First-principles data

We ran r2SCAN+rVV10 with HSE06 band edges on the As$_\text{Se}$ defect in CsAsSe$_2$ in Pbca (8c site (0.02, 0.63, 0.72), most favorable growth conditions for this defect) and found that its charge-state +1 formation energy (E$_F$ at the VB maximum) is 0.68 eV, its charge-state 0 formation energy (E$_F$ at the VB maximum) is 0.78 eV and its charge-state -1 formation energy (E$_F$ at the VB maximum) is 1.79 eV.